First-principles data

1. BaSr₅Ga₄ (space group C2/m): r²SCAN orbital-resolved DOS at E_F for Ba 5d (eV⁻¹ per Ba atom) 0.61, orbital-resolved DOS at E_F for Sr 4d (eV⁻¹ per Sr atom) 0.54, orbital-resolved DOS at E_F for Ga 4s (eV⁻¹ per Ga atom) 0.031, orbital-resolved DOS at E_F for Ga 4p (eV⁻¹ per Ga atom) 0.74